Computed values

1. Ag2Zn3Al [R-3m]: HSE06 hybrid DFT volume of the conventional unit cell (hexagonal axes) 288.0 Å³, number of formula units Z 3, volume per atom 16.00 Å³
2. PbFe2O4·H2O [Cm]: r2SCAN+rVV10 volume of the conventional unit cell 490.0 Å³, number of formula units Z 4
3. cubic PbHfO3 [Pm-3m]: GGA-PBE volume of the conventional unit cell (5 atoms) 70.69 Å³
4. Be1 Ca1 Se2 [I-42d]: r2SCAN meta-GGA volume of the conventional unit cell (16 atoms) 355.1 Å³
5. Mg1 S1 [F-43m]: PET-MAD-S 1.6 (machine-learned potential) volume of the conventional unit cell 181.6 Å³, number of atoms in the cell 8
6. I4 Li3 Tl1 [Cmmm]: GGA-PBEsol volume of the conventional unit cell (Z = 2) 480.6 Å³
7. Gd1 Li2 N3 Si1 [C2/m]: r2SCAN+rVV10 volume of the conventional unit cell 347.2 Å³, number of atoms in the cell 28
8. HfTi8PbSi2C6 [P3m1]: r2SCAN meta-GGA volume of the conventional unit cell 232.0 Å³, number of formula units Z 1